Computed values

When monoclinic LaLu5Sc2O12 in #8 is calculated with PBE, the unit cell volume (Z = 2) is 547.5 Å³.
We ran GFN1-xTB (tight binding) on orthorhombic CaTi2O4 in #63 and found that its volume of the conventional unit cell is 209.2 Å³, its number of formula units Z is 4 and its volume per atom is 7.470 Å³.
We ran r2SCAN on monoclinic Ag4Zn2Ga5 in #12 and found that its volume of the unit cell (Z = 2) is 366.8 Å³.
When trigonal Ge2SbAlTe5 in #156 is calculated with rVV10, the cell volume is 267.9 Å³ and the number of formula units Z is 1.